{"formula": "cubic HfTaNb₂", "sg": "Fm3̄m, #225", "xc": "r²SCAN", "modulus of rigidity (G) [GPa]": 35, "Young's modulus of elasticity [GPa]": 98}